First-principles data

Q: What does r2SCAN give for InYBa2Se5 [#36]?
A: The powder SHG coefficient is 13.3 pm/V, the maximum SHG coefficient d for parallel pump and harmonic polarizations is 23.8 pm/V and the Miller's delta is 0.101 pm/V.